First-principles data

* Al2P2Se6 [R3, rhombohedral]: r2SCAN+rVV10 shifted to the HSE06 gap zero-frequency electronic refractive index 3.11, high-frequency dielectric constant ε_∞ 9.64, index of refraction at 589 nm 4.03, Δn(λ → ∞) 0.676, birefringence at 589 nm 1.579, direct-transition absorption onset at α = 1 × 10⁴ cm⁻¹ 1.68 eV
* SrI2 [Pnma]: r2SCAN+rVV10 shifted to the HSE06 gap zero-frequency electronic refractive index 1.93, high-frequency dielectric constant ε_∞ 3.74, index of refraction at 589 nm 1.99, Δn(λ → ∞) 0.025, birefringence at 589 nm 0.029, V-number 25; vs experimental value: SrI2 (Pbca): refractive index 2.05 (at 435 nm, Eu-doped scintillator, at emission maximum)
* monoclinic LaPO4: r2SCAN shifted to the HSE06 gap zero-frequency electronic refractive index 1.74, high-frequency dielectric constant ε_∞ 3.03, index of refraction at 589 nm 1.76, Δn(λ → ∞) 0.038, birefringence at 589 nm 0.040, V-number 76; vs experimental value: refractive index 1.787 (monazite, at 589 nm, middle principal value)
* Ga2KCl7 [Pna2_1, orthorhombic]: r2SCAN+rVV10 shifted to the HSE06 gap zero-frequency electronic refractive index 1.69, high-frequency dielectric constant ε_∞ 2.87, index of refraction at 589 nm 1.72, Δn(λ → ∞) 0.002, birefringence at 589 nm 0.002, V-number 44
* Eu2Mn(BO3)2 [C2/m]: r2SCAN+U shifted to the HSE06 gap zero-frequency electronic refractive index 1.94, high-frequency dielectric constant ε_∞ 3.78, index of refraction at 589 nm 2.06, Δn(λ → ∞) 0.102, birefringence at 589 nm 0.135, direct-transition absorption onset at α = 1 × 10⁴ cm⁻¹ 2.42 eV
* AgCl2F2 [P4/mbm, tetragonal]: r2SCAN+rVV10 shifted to the HSE06 gap zero-frequency electronic refractive index 2.24, high-frequency dielectric constant ε_∞ 5.03, index of refraction at 589 nm 2.94, Δn(λ → ∞) 0.926, birefringence at 589 nm 1.813, direct-transition absorption onset at α = 1 × 10⁴ cm⁻¹ 2.40 eV
* C16H18N4S2 [P2_1/c, monoclinic]: r2SCAN+rVV10 shifted to the HSE06 gap zero-frequency electronic refractive index 1.81, high-frequency dielectric constant ε_∞ 3.28, index of refraction at 589 nm 1.87, Δn(λ → ∞) 0.263, birefringence at 589 nm 0.315, V-number 17
* BaAsSe2 [C2, monoclinic]: r2SCAN+rVV10 shifted to the HSE06 gap zero-frequency electronic refractive index 2.69, high-frequency dielectric constant ε_∞ 7.24, index of refraction at 589 nm 3.23, Δn(λ → ∞) 0.598, birefringence at 589 nm 1.303, direct-transition absorption onset at α = 1 × 10⁴ cm⁻¹ 2.00 eV
* MnInB2F8 [P-3m1, trigonal]: r2SCAN+U shifted to the HSE06 gap zero-frequency electronic refractive index 1.87, high-frequency dielectric constant ε_∞ 3.51, Δn(λ → ∞) 0.942, birefringence at 589 nm 0.547, direct-transition absorption onset at α = 1 × 10⁴ cm⁻¹ 1.45 eV, theoretical optical absorption onset relative to E_g 0.76 eV